Simulation summary

- La₇ReBr₁₂ (R-3): r²SCAN+rVV10 E_f -1.85 eV/atom